Computed values

rhombohedral Mn2AlCr3S8 (R-3m, No. 166)
functional: DFT (r2SCAN)
hole effective mass in the ab plane: 1.8 m0
effective mass of holes in the c direction: 9.2 m0

triclinic Y3AgO6 (P-1, No. 2), at a temperature of 300 K
functional: DFT (r2SCAN)
100 × F_cubic/F_harmonic at classical thermal displacements: 15
Γ_4ph as a percentage of Γ_total for heat-carrying phonons: 4
off-diagonal contribution to lattice thermal conductivity in percent: 4

tetragonal PuCuAsF (P4/nmm, No. 129)
functional: DFT (r2SCAN)
distance between the nearest copper and arsenic atoms: 2.48 Å
distance between the nearest plutonium and fluorine atoms: 2.54 Å

Cu4HfZrSe6 (Pm)
functional: HSE06+D3(BJ)
calculated band gap E_g: 1.1 eV

P2N6H10S (P21/c), Si on N's site, site 4e at 0.01 0.56 0.24, in equilibrium with the phases into which the crystal would decompose
functional: r2SCAN+rVV10 with HSE06 band edges
defect formation energy ΔH_D,q (q = +1, E_F = E_V): 1.77 eV
defect formation energy ΔH_D,q (q = 0, E_F = E_V): 4.67 eV
defect formation energy ΔH_D,q (q = -1, E_F = E_V): 7.37 eV

rhombohedral AgTaWO6 (R3, No. 146), mobile holes (h⁺)
functional: r2SCAN+SOC
absolute Seebeck coefficient S(T = 900 K) at doping level N = 1e+18 cm⁻³: 838 μV K⁻¹
absolute Seebeck coefficient S(T = 900 K) at doping level N = 1e+19 cm⁻³: 640 μV K⁻¹
absolute Seebeck coefficient S(T = 900 K) at doping level N = 1e+20 cm⁻³: 441 μV K⁻¹
absolute Seebeck coefficient S(T = 900 K) at doping level N = 1e+21 cm⁻³: 242 μV K⁻¹

(10-10) trigonal Ra2SrPo3 surface (P-3m1, No. 164), film 17.4 angstroms in thickness
functional: PET-MAD-S 1.6 (machine-learned potential)
surface energy γ: 0.6 J m-2

orthorhombic PtNiCu3 (Imm2, No. 44)
functional: DFT (PBEsol)
formation energy: 0.0 eV atom⁻¹

monoclinic ordered Sc0.25Al0.75N (Cm, No. 8), neutral N vacancy, Wyckoff 2a, (x, y, z) = (0.56, 0, 0.25), N-rich chemical potentials
functional: DFT (r2SCAN)
defect formation enthalpy ΔH_f: 4.5 eV

cubic Sc4P3Se (Pm-3m, No. 221), lattice parameters set to Sc4As3Se values
functional: hybrid DFT (HSE06)
calculated band gap E_g: 0.0 eV

(111) Heusler Fe2VSi surface, terminated by a half-occupied layer of V, with Fe beneath
functional: DFT (r2SCAN)
Δz of surface V (positive away from the slab center): -0.12 Å

Ba3Ca2 (Cmcm)
functional: DFT (r2SCAN)
plasma frequency ω_p: 1.06 eV
v_F,rms: 2.19 ×10⁵ m/s
ρ_0λ product: 110 ×10⁻¹⁶ Ω m²
minimum unscreened plasma frequency: 0.64 eV
max. plasma freq.: 1.59 eV
figure of merit ρλ along the optimal transport axis: 52.7 ×10⁻¹⁶ Ω m²